monoclinic NaMgPO4 (P21/c, #14)
functional: r2SCAN+rVV10
net magnetic moment: 0.00 μB/formula unit

rhombohedral CuGePSe (R3m, #160)
functional: r2SCAN meta-GGA
total spin moment: 0.00 μB per formula unit

NaGaSb2 (P42/mnm)
functional: r2SCAN+rVV10
magnetic moment: 0.00 μB per formula unit

tetragonal MnIr2Zn (P4/mmm, #123)
functional: vdW-DF-cx
remark: not the ground state; doubtful
magnetic moment: 0.73 μB/formula unit